Calculated properties

Calculations on a-W60B40 (at.%) with DFT-r2SCAN (remark: a learned potential made the glass) yield a specific mass of 15.7 g cm⁻³.